Computed values

Q: What does HSE06 give for a Si-on-Al substitution adjacent to an Al vacancy in theta-Al<sub>2</sub>O<sub>3</sub> (remark: the host may rearrange around Si_Al–v_Al(0); the host may rearrange around Si_Al–v_Al(-1))?
A: The acceptor ionization energy (0/−) is 1.23 eV and the transition level ε(0/−) measured down from the CBM is 5.34 eV.

Task: estimate the HSE06 result for the Mg self-interstitial in trigonal Mg<sub>2</sub>SiO<sub>4</sub> (No. 164) (remark: further charges may be stable).
Answer: transition level ε(2+/+) measured from the VBM 5.95 eV and transition level ε(2+/+) measured down from the CBM 0.72 eV

Task: estimate the r2SCAN with HSE06 band edges result for a N-on-S substitution in tetragonal GaInAg<sub>2</sub>S<sub>4</sub> (No. 82).
Answer: acceptor ionization energy (0/−) 0.76 eV and transition level ε(0/−) measured down from the CBM 1.07 eV

Q: What does PBE0 give for a N-on-O substitution adjacent to a Cu interstitial in monoclinic HfO<sub>2</sub> (remark: the host may rearrange around N_O–Cu_i(-2))?
A: The transition level ε(0/2−) measured from the VBM is 5.61 eV.

Task: estimate the r2SCAN with HSE06 band edges result for a C-on-As substitution in monoclinic BeAs<sub>2</sub> (No. 15) (Wyck. 8f, x/a = 0.17, y/b = 0.06, z/c = 0.93).
Answer: acceptor ionization energy (0/−) 0.03 eV and transition level ε(0/−) measured down from the CBM 0.98 eV

Task: estimate the HSE06 result for Mg on Al's site in Ga3AlSb4 (P-43m).
Answer: acceptor ionization energy (0/−) 0.02 eV and transition level ε(0/−) measured down from the CBM 1.04 eV

Task: estimate the r2SCAN with HSE06 band edges result for S vacancy in CuBSeS (Cc).
Answer: transition level ε(2+/0) measured from the VBM 0.24 eV, transition level ε(2+/0) measured down from the CBM 2.13 eV, acceptor ionization energy (0/−) 1.21 eV, transition level ε(0/−) measured down from the CBM 1.16 eV, transition level ε(−/2−) measured from the VBM 1.86 eV and transition level ε(−/2−) measured down from the CBM 0.52 eV

Q: What does r2SCAN with HSE06 band edges give for a Cl-on-O substitution in triclinic Y<sub>2</sub>MoO<sub>12</sub>Se<sub>3</sub> (No. 2) (Wyck. 2i, x/a = 0.21, y/b = 0.17, z/c = 0.95)?
A: The transition level ε(+/0) measured from the VBM is 2.54 eV and the donor ionization energy (+/0) is 1.64 eV.